DFT results

GFN1-xTB (tight binding) predicts that TiPt<sub>2</sub>S<sub>2</sub>Se<sub>4</sub> in P-3m1 (ε<sub>biax</sub> = +2% in the (0001) plane, all other strains zero) (remark: doubtful: it relaxed to a cell whose proportions differ from the given one's by over 8%) has a theoretical band gap of 0.00 eV. HSE06 predicts that LaZn<sub>3</sub>Al in I4mm (uniaxially strained by +0.8% along [110]) has a theoretical band gap of 0.00 eV.